Task: estimate the DFT (PBEsol) result for ferroelectric LiTaO₃.
Answer: unit cell volume (hexagonal axes, Z = 6) 315.8 Å³

Task: estimate the PET-OMat-S+D3(BJ) (machine-learned potential) result for ordered In₀.₅Al₀.₅Sb (space group R3m).
Answer: unit cell volume (hexagonal axes) 383.8 Å³, number of atoms in the cell 12 and volume per atom 31.98 Å³

Q: What does r2SCAN+rVV10 give for As2Te3 (space group P21/c)?
A: The unit cell volume (20 atoms) is 616.8 Å³.

Task: estimate the DFT (PBEsol) result for Ba₄PtSeI₂ (space group P2/m).
Answer: unit cell volume (8 atoms) 305.0 Å³

Q: What does r2SCAN meta-GGA give for RbY(SeO₃)₂ (space group Pnma)?
A: The unit cell volume is 704.8 Å³ and the number of formula units Z is 4.

Task: estimate the DFT (PBEsol) result for In₂GaP₃ (space group Imm2).
Answer: unit cell volume 282.0 Å³ and number of formula units Z 2

Task: estimate the PET-MAD-S 1.6 (machine-learned potential) result for Pb₆S₅Se (space group P2/m).
Answer: unit cell volume (Z = 1) 326.7 Å³

Q: What does r2SCAN meta-GGA give for La₅Ir₃ (space group I4̄)?
A: The unit cell volume is 3654 Å³ and the number of atoms in the cell is 128.

Q: What does SevenNet-l3i5 (machine-learned potential) give for Ca₄Al₆O₁₃ (space group I4̄3m)?
A: The unit cell volume (46 atoms) is 699.0 Å³.

Q: What does WC give for AuCu4 (space group I4/m)?
A: The unit cell volume is 126.1 Å³, the number of formula units Z is 2 and the volume per atom is 12.61 Å³.

Task: estimate the DFT (PBE) result for TaMoN2 (space group P-3m1).
Answer: unit cell volume 41.89 Å³ and number of formula units Z 1

Q: What does rev-vdW-DF2 give for CuSe (space group P4/nmm) (remark: doubtful)?
A: The unit cell volume (Z = 2) is 75.48 Å³.

Task: estimate the r2SCAN+D4 result for Ga₄Al₂P₃As₃ (space group P4̄m2).
Answer: unit cell volume (Z = 1) 255.6 Å³

Q: What does SevenNet-0 (machine-learned potential) give for Ag₂SnP₂ (space group P3̄m1)?
A: The unit cell volume is 103.1 Å³ and the number of atoms in the cell is 5.

Q: What does HSE06 hybrid DFT give for CaCu3HfTc3O12 (space group R-3)?
A: The unit cell volume (hexagonal axes, Z = 3) is 646.2 Å³ and the volume per atom is 10.77 Å³.

Task: estimate the r2SCAN meta-GGA result for Mg₆HfO₈ (space group Fm3̄m).
Answer: unit cell volume (60 atoms) 627.9 Å³